Simulation summary

At the rVV10 level, C4H3F2N (Pbca) shows a volume of the conventional unit cell (Z = 8) of 801.5 Å³.
At the GGA-PBEsol level, KIn2CAs (P4mm) shows a volume of the conventional unit cell of 128.3 Å³ and a number of formula units Z of 1.
According to GGA-PBEsol, FeCoB2 (#119) has a volume of the conventional unit cell (Z = 4) of 123.3 Å³ and a volume per atom of 7.708 Å³.
According to LDA, In2Ga3P3Se3 (Pmm2) has a volume of the conventional unit cell (Z = 1) of 254.6 Å³ and a volume per atom of 23.15 Å³.
According to LDA+U, V4SnN2Se (#187) (remark: doubtful) has a volume of the conventional unit cell of 100.5 Å³ and a number of formula units Z of 1.
According to BEEF-vdW, Pd2Au8InSn (#2) has a volume of the conventional unit cell of 226.0 Å³ and a number of formula units Z of 1.
At the r2SCAN+SOC level, Ru3Zn (I4/mmm) shows a volume of the conventional unit cell (8 atoms) of 108.0 Å³.
According to r²SCAN, Lu2IBr5 (#22) has a volume of the conventional unit cell of 3064 Å³ and a number of formula units Z of 8.